Formula  Symmetry  System  Functional  Change of net moment [μB]
SrCo2(PO4)2  No. 2  neutral O vacancy defect, site 2i at 0.07 0.23 0.48, O-rich  r2SCAN+U  0.0
trirutile nickel antimonate  -  neutral Ni vacancy defect, Ni-rich  r2SCAN+U  0.0
1T-platinum(IV) sulfide  No. 164  neutral Pt vacancy defect, Pt-rich  r2SCAN+rVV10  0.0
BaSr2GaO4F  No. 140  neutral Ba vacancy defect, Ba-rich  r2SCAN  0.0
Ni2SiO4  Pnma  neutral Ni vacancy, site 4a at 0 0 0, Ni-rich  r2SCAN+U  4
VSiO(PO4)2  P4/ncc  neutral V vacancy, V-rich  r2SCAN+U  1
M2-phase vanadium dioxide  -  neutral vanadium vacancy defect, site 4i at 0.26 0 0.49, V-rich  r2SCAN+U  -5
In2GeS  I-42d  neutral S vacancy, S-rich  r2SCAN+rVV10  0.0